DFT results

Q: What does r2SCAN give for Pd₅Pt in #65?
A: The μ_0M_s is 0.28 T and the P(EF) is -46 %.

Task: estimate the r2SCAN result for Mn₂₁Si₂C₆ in #146.
Answer: μ_0M_s 0.18 T and P(EF) 7 %

Q: What does r2SCAN give for Cs₃NbF₇ in #8?
A: The μ_0M_s is 0.047 T.

Task: estimate the r2SCAN result for Nb₂FeCo₉ in #123.
Answer: μ_0M_s 1.02 T and P(EF) -74 %